{"formula": "orthorhombic InPaF6", "sg": "Cmme", "xc": "HSE06 under pressure (with r2SCAN's cells and pressures)", "least direct HSE06 gap's slope with the logarithm of the volume [eV]": 4.61}
{"formula": "tetragonal CsNa2Pb2Cl7", "sg": "I4/mmm", "xc": "HSE06 under pressure (with r2SCAN's cells and pressures)", "least direct HSE06 gap's slope with the logarithm of the volume [eV]": 3.26}